Crystal & Space group & System & experiment & Functional & Remark & Result \\
\hline
MgZn2HgSe4 & #40 & - & - & HSE06 & - & E_form -0.86 eV atom⁻¹ \\
SnTe & Pnma & - & SnTe (Fm-3m): thermal conductivity 9.1 W/(m K) (300 K) & Boltzmann equation in r2SCAN+rVV10 & relaxed again to a volume 9% larger than its try's & coherence fraction κ_C/(κ_P + κ_C) at 300 K from r2SCAN BTE calculations 4.00 %; worst-direction phonon thermal conductivity k_ph at 300 K (Boltzmann transport, r2SCAN) 0.68 W m-1 K-1; average frequency-normalised phonon linewidth at 300 K (Boltzmann transport, r2SCAN) 1.80 %; r2SCAN BTE lattice thermal conductivity at 300 K, averaged over x, y and z 1.37 W m-1 K-1 \\
MgHgS2 & #156 & Hg(S), site 1a at 0 0 0.63 & - & r2SCAN with HSE06 band edges & - & charge-state transition level (0/+2) referenced to the VBM 1.35 eV; charge-state transition level (0/+2) under the CBM 0.38 eV \\
C14H18F6N2O2 & #2 & - & - & r2SCAN+rVV10 & - & magnitude of C_Q(N) 3.83 MHz; position of the highest-frequency peak in the nitrogen NQR spectrum 2.97 MHz \\
CsNa2TaSe4 & #121 & - & - & AM05 & - & cell volume per atom 33.4 Å3/atom \\
In3AsP2 & Cc & S on P's site, site 4a at 0.38 0.42 0.13, in the growth that favours it most & - & r2SCAN+rVV10 with HSE06 band edges & - & ΔH_f (E_F = E_VBM + E_g/2) -0.13 eV \\
UFe4P12 & #204 & - & - & r2SCAN & - & cell volume per atom 13.7 Å3/atom \\
ZrWCoSi2 & #119 & - & - & HSE06 & doubtful & isotropic shear modulus μ (Hill approximation) 87.74 GPa; Young's modulus (Voigt–Reuss–Hill average) 226.9 GPa; elastic constant C11 257.2 GPa; elastic constant C12 175.9 GPa; elastic constant C13 115.5 GPa; elastic constant C33 317.2 GPa \\